Calculated properties

Within r²SCAN, Cd₃S₂Te (Cc) is found to have a volume of the unit cell of 681.0 Å³, a number of atoms in the cell of 24 and a volume per atom of 28.38 Å³.